[r²SCAN and r²SCAN+rVV10] molybdenum sulfide selenide (P-6m2) (remark: signs depend on the cell's orientation): EO coefficient r22 = 0.18 pm/V
[DFT-r2SCAN] Na3BN2 (P2_1/c): rms displacement of N along the a axis at 298 K = 0.103 Å, root-mean-square displacement of nitrogen atoms along b at 298 K = 0.109 Å, rms displacement of N along c at 298 K = 0.119 Å
[r²SCAN+rVV10] CrSr3P3 (Cmce): principal EFG component V_zz at the Cr site = 0.56 ×10²¹ V/m², Cr-site field-gradient asymmetry parameter = 0.86, magnitude of the Cr quadrupole coupling constant = 2.04 MHz, highest-frequency Cr NQR line = 1.14 MHz
[DFT-r2SCAN] Ga12MnLa4 (Im-3m): La 5d electron count per atom (filled states) = 2.4, mean energy of the filled lanthanum 5d states measured from the Fermi level = -2.41 eV, La 4f electron count per atom (filled states) = 0.2, mean energy of the filled lanthanum 4f states measured from the Fermi level = -1.44 eV, Mn 3d electron count per atom (filled states) = 5.5, mean energy of the filled manganese 3d states measured from the Fermi level = -3.02 eV
[DFT-PBEsol] Mn8CN (Fm-3m) (remark: doubtful): ΔE_f = -0.16 eV atom⁻¹
[DD-RSH-CAM] Cu2ZnSiSe4 (Pmn21), N on Se's site, site 2a at 0 0.68 0.35 (remark: further charges may be stable): no-phonon line energy for electron trapping by the defect in charge state 0 = 1.39 eV, lattice reorganization energy λ (e⁻ capture, initial q = 0) = 0.22 eV, ⟨ħω⟩ (e⁻ capture, initial q = 0) = 59 meV, lower-bound estimate of the Huang–Rhys parameter S for electron trapping in charge state 0 = 3.7, configuration-coordinate crossing-point barrier for electron capture by the 0 charge state = 1.57 eV, emission peak energy for radiative electron capture in charge state 0 = 1.17 eV
[OFR2] thulium(III) sulfide (Ia-3): ΔE_f = -2.23 eV atom⁻¹
[DFT-r2SCAN] Fe3ScSi2 (P6/mmm) (remark: metallic, and in good metals electrons carry most of the heat): Pugh ratio (K/G) = 1.44, compressional wave velocity = 7.25 km s⁻¹, transverse speed of sound = 4.36 km s⁻¹, average elastic wave velocity v_m = 4.82 km s⁻¹, Debye temperature = 604 K, minimal lattice thermal conductivity (k_min) = 1.6 W/m·K
[DFT-PBEsol] BiLuO4 (C2/c): ΔE_f = -2.05 eV atom⁻¹
[a hydrogen-like model (on r²SCAN+rVV10's band mass)] In4As3P (Pmm2), interstitial F (F_i) (remark: a hydrogen-like estimate): acceptor ionization energy = 0.02 eV, deepest defect transition level, from the nearer of the VBM and CBM = 0.02 eV
[r²SCAN+rVV10] C30H28S2 (P-1): principal EFG component V_zz at the S site = 18.1 ×10²¹ V/m², S-site field-gradient asymmetry parameter = 0.82, magnitude of the S quadrupole coupling constant = 30.3 MHz, highest-frequency S NQR line = 16.8 MHz
[N12] InSeO3F (P2_1/m): relative permittivity ε_r (electronic contribution, averaged over directions) = 3.145, n_avg (long-wavelength limit, mean over directions) = 1.773